r2SCAN+rVV10 run on P42/mnm RuO2(100) on Pm-3m LaAlO3(110) finished: shortest distance across the interface = 1.92 Å, interfacial dipole = 0.71 eV
DFT (r2SCAN) run on intermetallic CuAg2In4 [C2/m] finished: real part of the dielectric function at 633 nm = -26, dielectric loss factor ε″ at 633 nm wavelength = 20